compound & functional & remark & result \\
\hline
CaZn2P2(10-11) (P-3m1) covered by CuSe2(001) (Pnnm) & r2SCAN+rVV10 & this method failed a lab check: work of separation & work of separation (WoS) 0.70 J m-2 \\
WSe2(0001) (P63/mmc) covered by ScF3(110) (Pm-3m) & r2SCAN+rVV10 & - & work of separation (WoS) 0.122 J m-2; minimum interfacial distance 3.16 angstrom; interface dipole potential step ΔV 0.0480 eV \\
Cmcm ZrSi2(021) on Fm-3m NbN(100) & r2SCAN+rVV10 & - & work of separation (WoS) 1.78 J m-2; minimum interfacial distance 1.91 angstrom; contact potential difference (CPD) 1.82 eV \\
P-3m1 MgI2(0001) on P42/nmc ZrO2(101) & r2SCAN+rVV10 & - & work of separation (WoS) 0.252 J m-2; minimum interfacial distance 3.36 angstrom; interface dipole potential step ΔV -0.253 eV \\